formula & symmetry & system & theory & result & observed \\
\hline
InCo$_2$Fe$_2$ & No. 166 & - & r²SCAN & energy of formation 0.01 eV/atom & - \\
SrGeV$_2$O$_8$ & No. 15 & p-type conduction & r²SCAN with spin–orbit coupling & Seebeck coefficient at 300 K (doping 1e+18 per cm³) 710 μV/K; Seebeck coefficient at 300 K (doping 1e+19 per cm³) 512 μV/K; Seebeck coefficient at 300 K (doping 1e+20 per cm³) 314 μV/K; Seebeck coefficient at 300 K (doping 1e+21 per cm³) 123 μV/K & - \\
ordered PtS$_{0.5}$SeTe$_{0.5}$ & No. 8 & point defect Sb$_\text{Te}$ (site 2 of 2), Sb doping level: 16.7% & LDA & density of states within about 0.4 eV of the Fermi level 0.246 states/eV per atom & - \\
Pt$_2$TlS$_3$ & No. 164 & at T = 300 K & r²SCAN & lattice thermal conductivity (a) 3.1 W/(m K); lattice thermal conductivity (b) 3.1 W/(m K); lattice thermal conductivity (c) 0.36 W/(m K) & - \\
wurtzite GaN & P63mc & B on Ga's site next to C on Ga's site & HSE & net spin moment (charge +2) 1 μB; net spin moment (charge +1) 0 μB & - \\
B$_{13}$C$_2$ & No. 166 & - & r²SCAN & phonon-limited resistivity at 300 K 47.0 μΩ cm & - \\
NbAlBaO$_5$ & No. 15 & - & HSE & energy of formation -3.07 eV/atom & - \\
(001) Pt$_5$Fe surface & No. 65 & terminated by 3 Pt over FePt$_2$ and, on the other side, terminated by FePt$_2$ over 3 Pt & r²SCAN & mean surface energy 2.17 J/m²; mean tensile surface stress averaged over directions 2.8 N/m & - \\
TiAl(101) on LaScO3(100) (orthorhombic perovskite structure) & - & - & r²SCAN+rVV10 & spacing 0.99 Å & - \\
ScFeCoB2 & I-4m2 & - & r²SCAN & nearest neighbours (B–B) 1.86 Å; nearest neighbours (Co–B) 2.14 Å; nearest neighbours (Fe–B) 2.14 Å; nearest neighbours (Sc–B) 2.57 Å & - \\
MnMgNaCl$_6$ & No. 15 & - & r²SCAN+U & electron density of states mass 11 m_e; effective density of conduction states at 300 K 8.6e+20 per cm³; distance to the next conduction band of its spin 0.00 eV; distance to the conduction bottom of the other spin 2.65 eV; hole mass 11 m_e; hole density of states mass 6.3 m_e & - \\
W$_7$Sr$_{24}$AsO$_{48}$ & No. 2 & - & r²SCANh & density 6.22 g/cm³ & - \\
sperrylite (PtAs$_2$) & - & - & r²SCAN with spin–orbit coupling & r2SCAN gap with the coupling 0.38 eV & band gap = 0.8 eV (polycrystal, thermal gap, approximate, sintered sample, from 700-1000 K data, resistivity vs temperature) \\
OsBr$_6$F$_2$ & No. 14 & - & HSE & computed least direct gap 1.82 eV & - \\
CuZn2 & Cmcm & - & r²SCAN & mean Bader charge (Cu) -0.18 e; mean Bader charge (Zn) 0.09 e & - \\
Na5SiAs3 & P21/c & - & r²SCAN & energy of formation -0.56 eV/atom & - \\